First-principles data

- Rb3AsSe16 [Fd-3]: r2SCAN+rVV10 shifted to the HSE06 gap α at 589 nm (direct transitions only) 5.9 per μm, theoretical maximum power conversion efficiency of a 0.5 μm thick solar cell from direct absorption 21.6 %
- LaRhTe [F-43m]: r2SCAN+rVV10 shifted to the HSE06 gap α at 589 nm (direct transitions only) 26 per μm, theoretical maximum power conversion efficiency of a 0.5 μm thick solar cell from direct absorption 24.6 %
- Sr2GaTiS5 [Cmc21]: r2SCAN shifted to the HSE06 gap α at 589 nm (direct transitions only) 0.00 per μm, theoretical maximum power conversion efficiency of a 0.5 μm thick solar cell from direct absorption 8.4 %